Calculated properties

Formula & Symmetry & Case & Theory & Remark & Result \\
\hline
cubic RuSi(110)/cubic AlP(110) & - & - & r2SCAN+rVV10 & - & work of separation 2.01 J/m^2; minimum interfacial distance 2.22 Å; interface dipole Δ 0.65 eV \\
Pd2AuIn & Pmma & - & DFT-r2SCAN & - & mean net atomic charge of Pd from Bader analysis -0.25 e; mean net atomic charge of Au from Bader analysis -0.28 e; mean net atomic charge of In from Bader analysis 0.78 e \\
Cs$_8$HBr$_4$Cl$_3$ & R$\bar{3}$m & - & r2SCAN+rVV10 shifted to the HSE06 gap & - & static refractive index n(0) 1.61; ε$_{inf}$ 2.61; real part of the complex refractive index at 589 nm 1.64; optical anisotropy Δn in the long-wavelength limit 0.002; birefringence at 589 nm 0.003; Abbe value 34 \\
Rb2KGdCl6 & Fm-3m & - & r2SCAN+rVV10 shifted to the HSE06 gap & - & static refractive index n(0) 1.57; ε$_{inf}$ 2.47; real part of the complex refractive index at 589 nm 1.59; Abbe value 49; energy at which direct absorption first reaches 1 per micrometre 6.21 eV; calculated absorption onset energy minus bandgap 0.07 eV \\
BeZnGe$_2$N$_4$ & I$\bar{4}$ & aluminum on the zinc site (AlZn), chemical potential limit: equilibrium with host decomposition phases & r2SCAN with HSE06 band edges & - & formation energy at the VBM for charge state +1 -1.92 eV; formation energy at the VBM for charge state 0 1.87 eV \\
RhGe/GaAs(110) stack & - & - & r2SCAN with HSE06 band edges & this method failed a lab check: a barrier's change between two contacts on one III–V crystal; this method failed a lab check: a barrier's change between two nitrides or other such compounds on Si or Ge & electron Schottky barrier 0.678 eV; hole Schottky barrier 0.547 eV \\
Al$_2$In$_4$As$_3$Sb$_3$ & P3m1 & - & DFT-r2SCAN & - & minimum optical phonon frequency ω$_{min}$ at the Γ point (imaginary modes negative) 26.29 cm-1 \\
Al$_3$LaCaO$_7$ & Cmm2 & - & DFT-HSE06 & - & ε$_{inf}$ 3.01; index of refraction 1.74; refractive index anisotropy (Δn) 0.036; reflectance in the transparent region below the gap 0.072; optical polarizability 15.0 Å³ per formula unit \\